Calculated properties

With mBEEF, we obtain for In2SnBi2 (space group C2/m) (remark: doubtful: it includes the strain energy of another functional's geometry) a formation energy of 0.08 eV/atom.
With r2SCAN+U, we obtain for Sr4CrTa3O12 (space group #229) a Sr 4d PDOS at E_F (states/eV/Sr atom) of 0.038, a Cr 3d PDOS at E_F (states/eV/Cr atom) of 0.14, a Ta 5d PDOS at E_F (states/eV/Ta atom) of 0.85 and an O 2p PDOS at E_F (states/eV/O atom) of 0.050.